Calculated properties

Crystal & Symmetry & Theory & Remark & Result \\
\hline
AlIn7Te2Se3S3 & P3m1 & PBE+D3(BJ)+SOC & - & volume of the unit cell (16 atoms) 458.9 Å³ \\
trigonal Ti$_{4}$HfSe$_{10}$ & P$\bar{3}$m1 & PBE+D3(BJ) & - & volume of the unit cell 318.1 Å³; number of formula units Z 1 \\
Be4IrIn & F-43m & AM05 & - & volume of the unit cell 252.3 Å³; number of formula units Z 4; volume per atom 10.51 Å³ \\
tetragonal CdTiMg$_{2}$ & P4/mmm & HSE06 & not the ground state & volume of the unit cell (Z = 1) 81.63 Å³; volume per atom 20.41 Å³ \\
half-Heusler SnPtTh & - & r2SCAN & - & volume of the unit cell 314.0 Å³; number of atoms in the cell 12 \\
tetragonal Pd$_{6}$TaMg & P4/mmm & r2SCAN & - & volume of the unit cell 121.5 Å³; number of atoms in the cell 8 \\
tetragonal ordered Sc$_{0.6}$Ga$_{0.4}$N & I4/mmm & PET-OMAD-S (machine-learned potential) & - & volume of the unit cell 210.5 Å³; number of atoms in the cell 20; volume per atom 10.53 Å³ \\
tetragonal CrCa$_{2}$O$_{4}$ & I4/mmm & PBEsol & - & volume of the unit cell (Z = 2) 160.0 Å³ \\
cubic MnTlCs$_{2}$F$_{6}$ & Fm$\bar{3}$m & vdW-DF-C09 & - & volume of the unit cell 735.4 Å³; number of atoms in the cell 40 \\
orthorhombic Ga$_{9}$Co$_{2}$Sc$_{3}$ & Immm & r2SCAN & - & volume of the unit cell 440.7 Å³; number of formula units Z 2 \\
triclinic C$_{13}$H$_{14}$OS & P$\bar{1}$ & r²SCAN+rVV10 & - & volume of the unit cell 529.0 Å³; number of atoms in the cell 58 \\
tetragonal TaTl$_{2}$NaS$_{4}$ & I$\bar{4}$2m & PBE & - & volume of the unit cell (Z = 2) 446.9 Å³ \\
tetragonal NiAuPt$_{4}$Co$_{2}$ & P4mm & PBEsol & - & volume of the unit cell 109.6 Å³; number of atoms in the cell 8 \\
Ca2ScRuO6 & C2/m & PBEsol & - & volume of the unit cell 236.3 Å³; number of atoms in the cell 20; volume per atom 11.82 Å³ \\
CuAl & P2/m & rev-vdW-DF2 & - & volume of the unit cell 81.16 Å³; number of formula units Z 3 \\
orthorhombic BaB$_{5}$O$_{7}$F$_{3}$ & Cmc2$_{1}$ & r2SCAN & - & volume of the unit cell 761.0 Å³; number of formula units Z 4 \\
triclinic Sn$_{2}$AuNi$_{3}$Sb & P1 & PBEsol & - & volume of the unit cell (7 atoms) 118.9 Å³ \\
orthorhombic CoZr$_{4}$ & Ibam & PET-OMat-S (machine-learned potential) & - & volume of the unit cell 413.4 Å³; number of atoms in the cell 20; volume per atom 20.67 Å³ \\
orthorhombic ZnBe$_{2}$SSe$_{2}$ & Cmc2$_{1}$ & mBEEF & - & volume of the unit cell (24 atoms) 429.1 Å³; volume per atom 17.88 Å³ \\
orthorhombic PdSr$_{2}$O$_{3}$ & Immm & CHGNet 0.3.0 (machine-learned potential) & - & volume of the unit cell (12 atoms) 186.8 Å³; volume per atom 15.56 Å³ \\
V4C2H & P-3m1 & r2SCAN & - & volume of the unit cell (14 atoms) 133.4 Å³; volume per atom 9.530 Å³ \\
Ag2Cu5 & R-3m & EAM (force field) & - & volume of the unit cell (hexagonal axes) 284.3 Å³; number of formula units Z 3; volume per atom 13.54 Å³ \\
Ta2Te5 & C2/m & r²SCAN+rVV10 & - & volume of the unit cell 763.0 Å³; number of formula units Z 4 \\
tetragonal Ga$_{6}$Na$_{3}$K & I4mm & LDA & - & volume of the unit cell 457.5 Å³; number of formula units Z 2 \\
rhombohedral Pd$_{3}$PtSr$_{2}$ & R$\bar{3}$m & PBEsol & - & volume of the unit cell (hexagonal axes, 18 atoms) 351.5 Å³; volume per atom 19.53 Å³ \\
orthorhombic Mo$_{6}$Ta & Fmmm & PET-MAD-S 1.6 (machine-learned potential) & - & volume of the unit cell (Z = 4) 450.0 Å³ \\
tetragonal Mn$_{2}$Sb & P4/nmm & PBE0 & - & volume of the unit cell (6 atoms) 121.6 Å³ \\
Mn2O3 & C2/c & r²SCAN+U & - & volume of the unit cell 206.0 Å³; number of formula units Z 4 \\
cubic RuTiSrRbO$_{6}$ & F$\bar{4}$3m & r2SCAN & - & volume of the unit cell 484.8 Å³; number of atoms in the cell 40 \\
rhombohedral InCu$_{2}$Ba & R$\bar{3}$m & PBEsol & - & volume of the unit cell (hexagonal axes, Z = 3) 290.7 Å³ \\
hexagonal AlScCO & P6$_{3}$mc & MS0 & - & volume of the unit cell (Z = 2) 93.58 Å³; volume per atom 11.70 Å³ \\
orthorhombic Ni$_{2}$Zr$_{5}$Th & Amm2 & PBEsol & - & volume of the unit cell (Z = 2) 323.4 Å³; volume per atom 20.21 Å³ \\